Simulation summary

Task: estimate the r2SCAN+rVV10 result for Re(0001) on Sc2O3(110).
Answer: interface distance d_int 1.89 Å

Q: What does DFT-r2SCAN give for Ca5CrN5 (Pbcm)?
A: The cell volume per atom is 15.1 Å³/atom.

Task: estimate the DFT-r2SCAN result for a (101)-oriented film of La2PdGa10 (about 13 Å thick (on the ordered crystal's own axes), with Ge for the outermost Ga).
Answer: average DOS within approximately ±0.2 eV of the Fermi level 0.311 states/eV per atom

Q: What does r2SCAN+rVV10 give for Ag2InSbS4 (Pmn21)?
A: The second-order elastic constant C44 is 5.8 GPa, the second-order elastic constant C55 is 14.6 GPa and the second-order elastic constant C66 is 16.4 GPa.

Task: estimate the DFT-HSE06 result for B_Ge in amorphous O66.67Ge33.33 (remark: this method missed its lab check; a learned potential made the glass).
Answer: standard deviation of the site distribution of vertical levels for the 0 to -1 transition, referenced to the valence band top 0.43 eV and standard deviation of the site distribution of vertical levels for the -1 to 0 transition, referenced to the valence band top 0.14 eV

Task: estimate the DFT-r2SCAN result for orthorhombic Cs2V2O6·H2O (Pbcm, no. 57).
Answer: rms displacement of Cs along the a axis at 298 K 0.168 Å, root-mean-square displacement of cesium atoms along b at 298 K 0.167 Å, r.m.s. amplitude of thermal vibration of Cs along the c-axis at T = 298 K 0.184 Å, rms displacement of V along the a axis at 298 K 0.151 Å, root-mean-square displacement of vanadium atoms along b at 298 K 0.147 Å and r.m.s. amplitude of thermal vibration of V along the c-axis at T = 298 K 0.114 Å

Task: estimate the DFT-r2SCAN result for SrAc2H8 (Immm).
Answer: effective mass of holes in the a direction 0.33 m_0, m*h,∥c 0.95 m_0 and hole effective mass along [010] 1.2 m_0

Q: What does DFT-r2SCAN give for DyPN2 (Pmmn) (remark: 4f levels left out)?
A: The convex hull distance ΔE_hull is 259 meV per atom and the calculated density is 5.95 g/cm³.

Q: What does DFT-r2SCAN give for orthorhombic RhGa3 (Cmcm, no. 63)?
A: The abs. cross section per particle volume (small sphere in water, 400–700 nm) is 10 μm²/μm³ and the abs. cross section per particle volume (small sphere in water, 700–1350 nm) is 4.1 μm²/μm³.

Q: What does r2SCAN+rVV10 give for the (103) surface of orthorhombic VBi3 (Pnma, no. 62)?
A: The surface formation energy is 0.48 J/m^2.

Task: estimate the r2SCAN+rVV10 result for PdSe2 monolayer on a TaN(110) electrode (remark: the sheet didn't stay whole).
Answer: unrelaxed work of separation W_sep 4.827 J/m^2, vertical distance between the monolayer and the surface 2.355 Å, work function Φ of the contact 4.425 eV and vacuum level shift on adding the 2D layer 0.800 eV

Task: estimate the DFT-r2SCAN result for tetragonal Rh4PdZn5 (P4/mmm, no. 123).
Answer: bulk modulus B 188 GPa